Calculated properties

senarmontite (Sb2O3); r2SCAN+D3; crystal density 5.63 g cm⁻³; E_compound − E_competing phases -34 meV atom⁻¹; vs experimental value: density 5.5837 g/cm³ (senarmontite, cubic, 299 K, X-ray density)